caesium dichlorobromide (P6<sub>3</sub>/mmc) by GLLB-SC → mean electron mass 1.95 m_e
barium manganese fluoride (Cmc2<sub>1</sub>) by r2SCAN+U → bulk modulus 58 GPa
MnMoTeO<sub>6</sub> (P2<sub>1</sub>2<sub>1</sub>2) by r2SCAN+U+rVV10 → barrier to sliding 23.29 meV/Å², barrier to sliding, at the harder gap if there are two 23.29 meV/Å²
SrLaAgS3 (P21/m) by r2SCAN+rVV10 → electron mass (at 2° from a) 0.51 m_e, electron mass (along b) 0.55 m_e, electron mass (at 2° from the normal to the ab plane) 6.5 m_e
ordered Hg<sub>0.5</sub>Cd<sub>0.5</sub>S (Cm) by BEEF-vdW → volume 27.2 Å³/atom
Dy3Er3Pb2B2 (Amm2), (211) surface by r2SCAN → surface energy 1.01 J/m2
MgHf<sub>2</sub>Rh<sub>2</sub> (P4/mbm) by r2SCAN → nearest neighbours (Hf–Rh) 2.71 Å, nearest neighbours (Mg–Rh) 2.96 Å
dehydroxylated pyrophyllite (Al2Si4O11) (P-1) by r2SCAN+D4 → lattice thermal conductivity along a at 300 K by the Boltzmann equation in r2SCAN 10.68 W/(m K), lattice thermal conductivity along b at 300 K by the Boltzmann equation in r2SCAN 10.71 W/(m K), lattice thermal conductivity along c at 300 K by the Boltzmann equation in r2SCAN 1.76 W/(m K), share of the heat-carrying phonons' scattering that is by four-phonon collisions at 300 K by the Boltzmann equation in r2SCAN 22.6 %, free path beyond which half of the heat is carried at 300 K by the Boltzmann equation in r2SCAN 9.4 nm, mean lattice thermal conductivity with one isotope of each element at 300 K by the Boltzmann equation in r2SCAN 8.04 W/(m K)